CaYAgIn [F4̄3m] by DFT (r2SCAN) => atomic volume 26 Å3/atom
Ag₃BiCd₂O₆ [C2/m], CB electrons by HSE06 + spin-orbit coupling => (PF/τ)_max (300 K) 2.3 ×10¹⁰ W/(m K² s), (PF/τ)_max (600 K) 6.4 ×10¹⁰ W/(m K² s), (PF/τ)_max (900 K) 12 ×10¹⁰ W/(m K² s)
Ta₂Ni₉Au [P4/mmm] by DFT (r2SCAN) => atomic volume 12 Å3/atom
NbV3O8 [Cm] by r²SCAN+U and HSE06 => maximum TSM electromechanical coupling k² 3.1 %, maximum clamped-film piezoelectric constant e31,f 0.50 C m⁻², energy harvesting figure of merit in the optimum orientation 2.0 GPa
RbInC₂O₆ [R3̄] by DFT (LDA) => E_f -1.8 eV/atom
Hf₀.₆₄Sr₀.₂₂Sc₀.₁₄OxNy glass (N/(N+O) = 0.18) by r²SCAN+rVV10 (remark: a learned potential made the glass) => optical dielectric constant 4.34, static relative permittivity 19.4
Sr₂YSbO₆ [P2₁/c] by MS-B86bl => theoretical maximum bandgap in the neighbourhood of the Fermi energy 4.584 eV, theoretical energy separation between the highest filled and lowest empty states 4.584 eV
La5Y [Cmmm] by DFT (r2SCAN) => E_f 0.0 eV/atom
CaReO₄Cl·2H₂O [Cmcm], (110)-oriented surface, outermost layer O, subsurface Cl, from the bulk band edges by hybrid DFT (HSE06) => CBM depth below vacuum 3.9 eV
Sr₂IrCu₃Ga₄ [P4̄m2] by DFT (r2SCAN) => shear modulus of elasticity 29.9 GPa, Young's modulus 79.2 GPa, negative ratio of transverse to axial strain 0.33, ρ 7.42 g/cm3, bulk modulus −V(∂P/∂V) 75.1 GPa, universal elastic anisotropy index 1.3
chalcopyrite-type zinc germanium diphosphide, P on the Zn site by hybrid DFT (HSE06) => trap level Et − Ev (3+/2+) 0.20 eV, trap depth Ec − Et (3+/2+) 1.69 eV, trap level Et − Ev (2+/+) 0.49 eV, trap depth Ec − Et (2+/+) 1.40 eV, trap level Et − Ev (+/0) 1.22 eV, trap depth Ec − Et (+/0) 0.67 eV
Sr2ZnF6 [I4/mmm] by PET-MAD-S 1.6 (machine-learned potential) => E_f -3.6 eV/atom
Sr₂AuSn [P2₁/m] by DFT (r2SCAN) => volume-normalised absorption cross-section of a small spherical particle in water over 400–700 nm 27 μm²/μm³, volume-normalised absorption cross-section of a small spherical particle in water over 700–1350 nm 5.2 μm²/μm³
In₄SiGe₃O₁₄ [R3̄m] by DFT (PBEsol) => theoretical energy band gap 1.4 eV
Pt₂InF₈ [C2/m], +3% (010) biaxial strain, out-of-plane dimension fixed by hybrid DFT (HSE06) => theoretical energy band gap 0.0 eV
Mg2Cr3TiS8 [R-3m] by r²SCAN shifted to the HSE06 gap => theoretical onset energy in excess of the band gap Eg 0.02 eV, lowest photon energy with direct absorption coefficient α_dir ≥ 10 μm⁻¹ 1.65 eV, coefficient of direct absorption for 589 nm light 6.8 per μm, ideal solar conversion efficiency of a 0.5 micron thick PV cell without phonon-assisted absorption 29.5 %
Ba2CeCu2Te5 [C2/m] by r²SCAN+rVV10 => Vzz(Ba) 2.92 ×10²¹ V/m², asymmetry parameter of the electric field gradient at Ba 0.09, modulus of the barium nuclear quadrupole coupling e²Qq/h 16.7 MHz, maximum barium nuclear quadrupole resonance (NQR) frequency 8.35 MHz, Vzz(Cu) 2.30 ×10²¹ V/m², asymmetry parameter of the electric field gradient at Cu 0.32
NaTlCaBr₄ [Imma] by r²SCAN+rVV10 => E_f -1.7 eV/atom
CrHf₂S₄ [C2/m] by DFT (r2SCAN) => N(EF) with SOC 0.30 per eV per atom, cohesive energy with SOC 5.41 eV/atom
Ba₂AgSe₃ [Cmcm] by hybrid DFT (HSE06) => theoretical energy band gap 0.0 eV
Sr₂CP₂BrI [Cm] by DFT (PBEsol) => lowest ω_opt(Γ) (< 0 if imaginary) 35.40 1/cm, direction-averaged optical dielectric constant 5.311, n_avg (long-wavelength limit, mean over directions) 2.305
LuTiO₃Br [C2/m] by DFT (r2SCAN) => shear modulus of elasticity 45 GPa, Young's modulus 116 GPa
Ti3Se7 [P-1] by r²SCAN+rVV10 => shear modulus of elasticity 23 GPa, Young's modulus 60 GPa
indium pyrosilicate [C2/m], +2% strain along the [001] axis, no transverse cell relaxation by DFT (PBEsol) => lowest ω_opt(Γ) (< 0 if imaginary) 105.4 1/cm, direction-averaged optical dielectric constant 3.493, n_avg (long-wavelength limit, mean over directions) 1.869
Tl2Ag2NpS4 [C2/m] by DFT (r2SCAN) => width of the fully spin-polarized energy window below the VBM 0.26 eV, opposite-spin conduction band edge above the CBM 0.68 eV
Ga6P2AsSb3 [P3m1] by SevenNet-l3i5 (machine-learned potential) => c44 21.45 GPa, Poisson's ratio (Hill) 0.293, Vickers hardness (empirical model) 3.642 GPa, vL (polycrystal) 4.062 km/s, isotropic aggregate VS 2.196 km/s, Debye temperature from elastic constants 248.0 K
Sc₀.₄O₀.₆ glass, holes trapped by the film itself by hybrid DFT (HSE06) (remark: this method failed its lab check; a learned potential made the glass) => standard deviation of the (+2/+1) charge transition level above the VBM across sites 0.27 eV, standard deviation of the (+1/0) charge transition level above the VBM across sites 0.07 eV, standard deviation of the (+2/0) charge transition level above the VBM across sites 0.16 eV
SrS3 [Aea2], interstitial H by r²SCAN+rVV10 with HSE06 band edges => zero-phonon line for electron capture in charge state 0 1.73 eV, Franck–Condon relaxation energy on electron trapping by the 0 charge state 0.52 eV, avg. phonon energy (e⁻ capture at q = 0) 31 meV, Huang–Rhys factor S (lower bound, electron capture, q = 0) 16.9, classical electron capture barrier ΔEb (initial charge 0) 0.69 eV, peak photon energy emitted if electron capture by the 0 charge state is radiative 1.20 eV
Li2BiPuS4 [P2/m] by r²SCAN shifted to the HSE06 gap => long-wavelength index of refraction 2.58, ε∞ 6.66, real part of the complex refractive index at 589 nm 2.75, optical birefringence (λ → ∞) 0.164, 589 nm birefringence 0.209, lowest photon energy with direct absorption coefficient α_dir ≥ 1 μm⁻¹ 2.57 eV
Mg₂GaO₂(BO₃) [Pbam], temp. 300 K by DFT (r2SCAN) => κL,a 8.1 W/m-K, κ_lat (b axis) 7.8 W/m-K, lattice thermal conductivity κl in the c direction 19 W/m-K
L12 VRh₃, ε_[111] = +0.75%, uniaxial by DFT (r2SCAN) => lowest ω_opt(Γ) (< 0 if imaginary) 115.2 1/cm
Hf₀.₅₁La₀.₃₇Zr₀.₁₂OxNy glass (N/(N+O) = 0.46) by r²SCAN+rVV10 (remark: a learned potential made the glass) => mass density 7.880 g/cm3, Young's modulus 115.579 GPa, mean cation coordination number 5.860, average nearest-neighbor bond length 2.289 Å, energy of formation from the elements -2.747 eV/atom